Simulation summary

formula; symmetry; system; functional; remark; result
AgCu2NbSe4; P-42m; interstitial H; r2SCAN+rVV10 with HSE06 band edges; -; "ZPL energy for electron capture by the +1 charge state 1.12 eV; relaxation energy E_rel (electron capture, initial charge +1) 0.45 eV; peak photon energy emitted if electron capture by the +1 charge state is radiative 0.67 eV; emission bandwidth at 300 K for electron capture by a center of charge +1 0.37 eV"
BiInS₃; P2₁/m; S-on-In antisite defect; r2SCAN+rVV10 with HSE06 band edges; -; "ZPL energy for hole capture by the -1 charge state 1.05 eV; lattice reorganization energy λ (h⁺ capture, initial q = -1) 0.51 eV; average vibrational quantum for hole capture by a center of charge -1 15 meV; lower bound on the HR factor for hole capture at charge -1 33.5; crossing-point barrier for nonradiative multiphonon hole capture by the center in charge state -1 0.14 eV; PL band maximum ħω_max for radiative capture of a VBM hole in charge state -1 0.54 eV"
Ca₃InP₃; Pnma; P-on-In antisite defect; r2SCAN with HSE06 band edges; further charges may be stable; "ZPL energy for electron capture by the +2 charge state 0.99 eV; relaxation energy E_rel (electron capture, initial charge +2) 0.34 eV; average phonon energy for electron capture in charge state +2 30 meV; lower bound on the electron–phonon coupling strength (Huang–Rhys S) for electron capture at defect charge +2 11.4; classical barrier height Eb for radiationless electron capture at defect charge +2 0.31 eV; peak photon energy emitted if electron capture by the +2 charge state is radiative 0.65 eV"
molybdenum(VI) oxide; P6₃/m; W substituting for Mo; r2SCAN with HSE06 band edges; further charges may be stable; "ZPL energy for electron capture by the +1 charge state 3.36 eV; relaxation energy E_rel (electron capture, initial charge +1) 1.12 eV; average phonon energy for electron capture in charge state +1 62 meV; lower bound on the electron–phonon coupling strength (Huang–Rhys S) for electron capture at defect charge +1 18.0; classical barrier height Eb for radiationless electron capture at defect charge +1 1.13 eV; peak photon energy emitted if electron capture by the +1 charge state is radiative 2.25 eV"